Tm2BeSi3 [Fmmm] | r²SCAN | unit cell volume: 822.2 Å³ | number of formula units Z: 8
tetragonal Mg1 Zn2 Zr1 [P4/mmm] | GGA-PBEsol | unit cell volume (4 atoms): 69.31 Å³ | volume per atom: 17.33 Å³
Nb4B2SnGe [P-6m2] | HSE | unit cell volume: 123.6 Å³ | number of formula units Z: 1
orthorhombic Rh5 Si1 V2 [Pbam] | r²SCAN | unit cell volume: 213.3 Å³ | number of formula units Z: 2
monoclinic Hf2 Se7 Te1 [Pm] | r2SCAN+SOC | unit cell volume: 257.6 Å³ | number of atoms in the cell: 10
rhombohedral La13 Rh4 Sb9 Te4 [R3] | GGA-PBEsol | unit cell volume (hexagonal axes, 90 atoms): 2743 Å³
rhombohedral Cd1 K4 P2 [R-3m] | HSE | unit cell volume (hexagonal axes, 21 atoms): 766.5 Å³
tetragonal Mg1 N2 Sc4 Ti2 Zn1 [I4/mmm] | GGA-PBEsol | unit cell volume: 319.3 Å³ | number of formula units Z: 2
W3Si4N9 [P3m1] | GGA-PBE | unit cell volume: 184.2 Å³ | number of formula units Z: 1
hexagonal Mo1 Nb2 Se6 V1 [P6_322] | r²SCAN | unit cell volume (Z = 2): 404.8 Å³
CaCd4Zn2 [I4/mmm] | MACE-MPA-0 (machine-learned potential) | unit cell volume: 304.3 Å³ | number of formula units Z: 2
tetragonal Al4 Ir1 La1 Si2 [P4/mmm] | r²SCAN | unit cell volume: 146.2 Å³ | number of formula units Z: 1 | volume per atom: 18.28 Å³